DFT results

Calculations on Cu4Al with Bi on 1 of 4 Al sites with r2SCAN (remark: it fails the test of stability) yield a (V_compound − V_elements)/V_elements of -3.30 %, a heat of formation of -0.00273 eV/atom and an energy relative to the lowest-energy decomposition products of 0.11 eV/atom. Calculations on Sb-substituted Ag9In4 (3 of 16 In sites) with r2SCAN yield a (V_compound − V_elements)/V_elements of -5.75 %, a heat of formation of -0.0204 eV/atom and an energy relative to the lowest-energy decomposition products of 0.044 eV/atom. With r2SCAN, we obtain for Cu3Al with Pd on 9 of 18 Cu sites and Pb on 1 of 6 Al sites (remark: it fails the test of stability) a (V_compound − V_elements)/V_elements of -5.56 %, a heat of formation of -0.4385 eV/atom and an energy relative to the lowest-energy decomposition products of 0.0588 eV/atom. Calculations on Cu3Sn with Ni on 9 of 30 Cu sites and Al on 3 of 10 Sn sites with r2SCAN yield a (V_compound − V_elements)/V_elements of -9.99 %, a heat of formation of -0.114 eV/atom and an energy relative to the lowest-energy decomposition products of 0.072 eV/atom. Calculations on Cu10Sn3 with Pt on 6 of 20 Cu sites and Bi on 1 of 6 Sn sites with r2SCAN (remark: it fails the test of stability) yield a (V_compound − V_elements)/V_elements of -8.67 %, a heat of formation of -0.168 eV/atom and an energy relative to the lowest-energy decomposition products of 0.11 eV/atom. Calculations on Pt2Al with r2SCAN yield a (V_compound − V_elements)/V_elements of -5.70 %, a heat of formation of -262.2 kJ/mol, an energy relative to the lowest-energy decomposition products of -6.0 kJ/mol, a Young modulus of 248 GPa, a modulus of hydrostatic compression of 226 GPa and a G of 94 GPa. With r2SCAN, we obtain for FeGa3 a (V_compound − V_elements)/V_elements of -10.4 %, a heat of formation of -39.76 kJ/mol, an energy relative to the lowest-energy decomposition products of -15.2 kJ/mol, a Young modulus of 187 GPa, a modulus of hydrostatic compression of 118 GPa and a G of 76 GPa. With r2SCAN, we obtain for Pt-substituted Au7In3 (17 of 42 Au sites) (remark: it fails the test of stability) a (V_compound − V_elements)/V_elements of -6.90 %, a heat of formation of -0.286 eV/atom and an energy relative to the lowest-energy decomposition products of 0.060 eV/atom. With r2SCAN, we obtain for NiIn with 6/12 substitution of Ni atoms by Zn and 1/12 substitution of In atoms by Bi (remark: it fails the test of stability) a (V_compound − V_elements)/V_elements of -3.78 %, a heat of formation of -0.0923 eV/atom and an energy relative to the lowest-energy decomposition products of 0.080 eV/atom. With r2SCAN, we obtain for CuSn with 5/10 substitution of Cu atoms by Ag and 1/10 substitution of Sn atoms by Al (remark: it fails the test of stability) a (V_compound − V_elements)/V_elements of 0.123 %, a heat of formation of -0.00326 eV/atom and an energy relative to the lowest-energy decomposition products of 0.053 eV/atom. With r2SCAN, we obtain for AgIn2 a (V_compound − V_elements)/V_elements of -3.84 %, a heat of formation of -12.63 kJ/mol and an energy relative to the lowest-energy decomposition products of -4.8 kJ/mol. Calculations on Ag3Sn with Zn on 4 of 18 Ag sites and Pb on 1 of 6 Sn sites with r2SCAN (remark: it fails the test of stability) yield a (V_compound − V_elements)/V_elements of -3.46 %, a heat of formation of 0.0366 eV/atom and an energy relative to the lowest-energy decomposition products of 0.055 eV/atom.